First-principles data

Formula & Space group & Theory & Onset of direct absorption at 1 per μm [eV] & Theoretical onset above band gap [eV] & Onset of direct absorption at 10 per μm [eV] & Direct absorption at 589 nm [per μm] & Efficiency of an ideal solar cell 0.5 μm thick by direct absorption [%] \\
\hline
tetragonal CaBi$_{2}$F$_{8}$ & #139 & r2SCAN shifted to the HSE06 gap & 6.36 & 1.22 & 6.78 & 0.00 & 0.0 \\
monoclinic C$_{9}$H$_{16}$O$_{5}$Si$_{2}$ & #15 & r2SCAN+rVV10 shifted to the HSE06 gap & 7.50 & 0.06 & 7.80 & 0.00 & 0.0 \\